V-Ni-Pt compound VNi₄Pt (space group P2₁/m, monoclinic) by r²SCAN → V 3d orbital occupancy per atom 3.9, mean energy of the filled vanadium 3d states measured from the Fermi level -2.50 eV, Ni 3d orbital occupancy per atom 8.8, mean energy of the filled nickel 3d states measured from the Fermi level -2.04 eV, Pt 5d orbital occupancy per atom 9.0, mean energy of the filled platinum 5d states measured from the Fermi level -4.22 eV
C₄H₁₂Cl₃N₄O₂Rh (space group P-1, triclinic) by r2SCAN+SOC → valence-band spin-splitting energy 0.00 meV, spin-splitting coefficient α_VB 0.00 eV Å, conduction-band spin splitting Δ_c 0.00 meV, spin-splitting coefficient α_CB 0.00 eV Å
Zr-Mo-Rh compound Zr₆MoRh (space group I4/mmm, tetragonal) by HISS → theoretical band gap 0.00 eV
LaIr₂B₂C (space group I4/mmm, tetragonal) by r²SCAN → imaginary part of the interband dielectric function at 0.5 eV 31, imaginary part of the interband dielectric function at 0.75 eV 30, imaginary part of the interband dielectric function at 1 eV 22, imaginary part of the interband dielectric function at 1.25 eV 19, imaginary part of the interband dielectric function at 1.5 eV 16, imaginary part of the interband dielectric function at 2 eV 14
Bi2(CO3)3 (space group I213) by r2SCAN shifted to the HSE06 gap → direct-transition absorption onset at α = 10 × 10⁴ cm⁻¹ 5.51 eV, direct absorption coefficient at 589 nm 0.00 per μm, ideal PCE at 0.5 μm absorber thickness (direct transitions only) 0.0 %
Cs₂GeF₆ (space group Fm-3m, cubic) by PBEsol → lowest zone-centre optic mode frequency (negative when imaginary) 58.90 1/cm, direction-averaged optical dielectric constant 2.110, zero-frequency electronic refractive index (directional average) 1.452, n_e − n_o 0.000
Sc-Mg-Ir-Ga compound Sc₂MgIr₄Ga (space group P4/mmm, tetragonal) by PBEsol+SOC → ω_p (E ∥ a) 4.6 eV, ω_p (E ∥ c) 4.5 eV
InAl2Sb3 (space group Cc) by r2SCAN+rVV10 → E_above_hull 2 meV per atom, cohesive energy E_c 3.31 eV/atom, D_calc 4.80 g cm⁻³, DFT+SOC formation energy -0.224 eV/atom
Zr2Ni3Si (space group P63/mmc) by r²SCAN → spectral reflectance R(λ) at 450 nm 55 %, spectral reflectance R(λ) at 550 nm 59 %, spectral reflectance R(λ) at 633 nm 58 %, spectral reflectance R(λ) at 650 nm 58 %
kyanite (Al2SiO5) (space group P-1) by r²SCAN → magnetization M 0.00 μ_B/atom
cadmium zinc selenide (CdZn₃Se₄) (space group Amm2, orthorhombic), vacant selenium site (Va_{Se}), at (0.5, 0, 0.86) on the 2b Wyckoff position by r2SCAN+rVV10 with HSE06 band edges → ZPL of the conduction-band-to-defect transition (initial charge state +2) 1.22 eV, lattice reorganization energy λ (e⁻ capture, initial q = +2) 1.27 eV, average phonon energy ⟨ħω⟩ for electron trapping at a defect of charge +2 8 meV, Huang–Rhys factor S (lower bound, electron capture, q = +2) 160.6, classical barrier for electron capture by multiphonon emission at a center of charge +2 0.00 eV
hafnium zirconium sulfide (HfZrS₆) (space group Pm, monoclinic) by r2SCAN+rVV10 → Hf 5d orbital occupancy per atom 2.7, Zr 4d orbital occupancy per atom 2.7, S 3p orbital occupancy per atom 4.4, centroid of the occupied S 3p PDOS (E_VBM = 0) -2.83 eV
wolframite-type ScTaO₄, cobalt substitutional on scandium (Co_{Sc}) by r2SCAN with HSE06 band edges → acceptor level (-1/0) above E_v 2.30 eV, acceptor level (-1/0) below E_c 3.50 eV, double acceptor level (-2/-1) above E_v 4.95 eV, double acceptor level (-2/-1) below E_c 0.85 eV
C₁₂H₂₀N₂NiO₁₂ (space group P-1, triclinic) by r2SCAN+U+rVV10 → saturation magnetisation μ_0M_s 0.059 T
ZrCuAuAl (space group P63mc) by r²SCAN → bulk modulus B 144 GPa
Pr-Mg compound PrMg₂ (space group Fd-3m, cubic) by r²SCAN → position of the reflectivity dip 570 nm, dip reflectivity R_dip 50 %